First-principles data

Nd2MgTiO6 in P21/c; r2SCAN (remark: 4f moments left out); net magnetic moment per f.u.: 0.00 μB